* rhombohedral As₂TeSe₂ (space group R3m, no. 160): HSE06 + spin-orbit coupling equilibrium electron-hole pair density of the undoped crystal at 600 K 5.3e+16 per cm³, equilibrium electron-hole pair density of the undoped crystal at 900 K 1.2e+18 per cm³
* Ba3Co(CN)3 (space group P63/m): HSE06 + spin-orbit coupling equilibrium electron-hole pair density of the undoped crystal at 600 K 2.5e+15 per cm³, equilibrium electron-hole pair density of the undoped crystal at 900 K 2.1e+17 per cm³
* monoclinic hafnium(IV) nitride (Hf₃N₄) (space group C2/m, no. 12): r2SCAN + spin-orbit coupling (remark: The undoped crystal's own electrons and holes change the coefficient by 10 μV/K or more up to 10¹⁸ per cm³ at 900 K, and the second set's often at heavier doping and lower temperature too. Those values hang on the gap, and on giving electrons and holes the same relaxation time. r2SCAN usually makes a gap too narrow. HSE06 gives these bands a gap of 1.88 eV) equilibrium electron-hole pair density of the undoped crystal at 900 K 6.3e+16 per cm³
* monoclinic Ag₂In₂SiSe₆ (space group Cc, no. 9): r2SCAN + spin-orbit coupling (remark: The undoped crystal's own electrons and holes change the coefficient by 10 μV/K or more up to 10¹⁸ per cm³ at 900 K, and the second set's often at heavier doping and lower temperature too. Those values hang on the gap, and on giving electrons and holes the same relaxation time. r2SCAN usually makes a gap too narrow. HSE06 gives these bands a gap of 1.41 eV) equilibrium electron-hole pair density of the undoped crystal at 600 K 5.3e+15 per cm³, equilibrium electron-hole pair density of the undoped crystal at 900 K 2.1e+17 per cm³
* Bi4TeS5 (space group C2/m): r2SCAN + spin-orbit coupling (remark: The undoped crystal's own electrons and holes change the coefficient by 10 μV/K or more up to 10¹⁸ per cm³ at 300 K, up to 10²⁰ at 600 K and up to 10²⁰ at 900 K, and the second set's often at heavier doping and lower temperature too. Those values, of which some even have their sign reversed, hang on the gap, and on giving electrons and holes the same relaxation time. r2SCAN usually makes a gap too narrow. HSE06 gives these bands a gap of 0.33 eV) equilibrium electron-hole pair density of the undoped crystal at 300 K 2.4e+17 per cm³, equilibrium electron-hole pair density of the undoped crystal at 600 K 7.4e+18 per cm³, equilibrium electron-hole pair density of the undoped crystal at 900 K 3.3e+19 per cm³
* Cu2CdGeSe3S (space group Cm): r2SCAN + spin-orbit coupling (remark: The undoped crystal's own electrons and holes change the coefficient by 10 μV/K or more up to 10¹⁹ per cm³ at 600 K and up to 10²⁰ at 900 K, and the second set's often at heavier doping and lower temperature too. Those values, of which some even have their sign reversed, hang on the gap, and on giving electrons and holes the same relaxation time. r2SCAN usually makes a gap too narrow. HSE06 gives these bands a gap of 0.97 eV) equilibrium electron-hole pair density of the undoped crystal at 300 K 1.6e+16 per cm³, equilibrium electron-hole pair density of the undoped crystal at 600 K 9e+17 per cm³, equilibrium electron-hole pair density of the undoped crystal at 900 K 5e+18 per cm³
* orthorhombic ordered W₀.₅Mo₀.₅S₂ (space group Amm2, no. 38): r2SCAN + spin-orbit coupling (remark: The undoped crystal's own electrons and holes change the coefficient by 10 μV/K or more up to 10¹⁸ per cm³ at 900 K, and the second set's often at heavier doping and lower temperature too. Those values hang on the gap, and on giving electrons and holes the same relaxation time. r2SCAN usually makes a gap too narrow. HSE06 gives these bands a gap of 1.49 eV) equilibrium electron-hole pair density of the undoped crystal at 600 K 2.7e+15 per cm³, equilibrium electron-hole pair density of the undoped crystal at 900 K 1.9e+17 per cm³
* monoclinic indium(III) telluride (In₂Te₃) (space group Cc, no. 9): r2SCAN + spin-orbit coupling (remark: The undoped crystal's own electrons and holes change the coefficient by 10 μV/K or more up to 10¹⁸ per cm³ at 900 K, and the second set's often at heavier doping and lower temperature too. Those values hang on the gap, and on giving electrons and holes the same relaxation time. r2SCAN usually makes a gap too narrow. HSE06 gives these bands a gap of 1.03 eV) equilibrium electron-hole pair density of the undoped crystal at 600 K 1e+16 per cm³, equilibrium electron-hole pair density of the undoped crystal at 900 K 3.7e+17 per cm³
* tetragonal tungsten disilicide: HSE06 + spin-orbit coupling equilibrium electron-hole pair density of the undoped crystal at 300 K 7.8e+20 per cm³, equilibrium electron-hole pair density of the undoped crystal at 600 K 7.9e+20 per cm³, equilibrium electron-hole pair density of the undoped crystal at 900 K 8.1e+20 per cm³
* triclinic Ge₇Si₂₅ (space group P1, no. 1): r2SCAN + spin-orbit coupling (remark: The undoped crystal's own electrons and holes change the coefficient by 10 μV/K or more up to 10¹⁸ per cm³ at 600 K and up to 10¹⁹ at 900 K, and the second set's often at heavier doping and lower temperature too. Those values hang on the gap, and on giving electrons and holes the same relaxation time. r2SCAN usually makes a gap too narrow. HSE06 gives these bands a gap of 1.03 eV) equilibrium electron-hole pair density of the undoped crystal at 600 K 8.7e+16 per cm³, equilibrium electron-hole pair density of the undoped crystal at 900 K 1.6e+18 per cm³
* triclinic AgCu₃In₄Te₈ (space group P1, no. 1): HSE06 + spin-orbit coupling equilibrium electron-hole pair density of the undoped crystal at 600 K 5.6e+15 per cm³, equilibrium electron-hole pair density of the undoped crystal at 900 K 1.4e+17 per cm³
* tetragonal Ba₂Bi₂O₅ (space group P4/mmm, no. 123): HSE06 + spin-orbit coupling equilibrium electron-hole pair density of the undoped crystal at 300 K 5.8e+19 per cm³, equilibrium electron-hole pair density of the undoped crystal at 600 K 7.9e+19 per cm³, equilibrium electron-hole pair density of the undoped crystal at 900 K 1.1e+20 per cm³